Computed values

| Formula | Symmetry | Theory | Result |
|---|---|---|---|
| ZnCuLaGe2 | #119 | optB88-vdW | unit cell volume (10 atoms) 192.3 Å³; volume per atom 19.23 Å³ |
| MoFe6Ca4O16 | #42 | PBE+U | unit cell volume (108 atoms) 1893 Å³; volume per atom 17.53 Å³ |
| Y6NiSiGe | P-6 | PBEsol | unit cell volume (Z = 1) 214.2 Å³; volume per atom 23.80 Å³ |
| IrTi3Te6 | #148 | r2SCAN | unit cell volume (hexagonal axes, 30 atoms) 734.1 Å³ |
| Zn8Se2Te3S3 | #6 | MACE-MPA-0 (machine-learned potential) | unit cell volume (16 atoms) 392.9 Å³; volume per atom 24.55 Å³ |
| Al2GaInN4 | #121 | PBE | unit cell volume (16 atoms) 193.8 Å³ |
| Pd2Te | #62 | r2SCAN | unit cell volume (12 atoms) 229.0 Å³ |
| NiPtSi2 | Pmc21 | r2SCAN | unit cell volume (Z = 2) 107.7 Å³ |
| TaNb2HfN4 | #156 | PET-OMat-S (machine-learned potential) | unit cell volume 88.31 Å³; number of atoms in the cell 8 |
| BiNiRbF6 | #143 | HSE06 | unit cell volume (9 atoms) 167.2 Å³; volume per atom 18.58 Å³ |
| diamond cubic silicon | #227 | GFN1-xTB (tight binding) | unit cell volume (8 atoms) 175.9 Å³; volume per atom 21.98 Å³ |
| SnGe2N4 | #74 | PET-OMat-S (machine-learned potential) | unit cell volume 318.6 Å³; number of formula units Z 4; volume per atom 11.38 Å³ |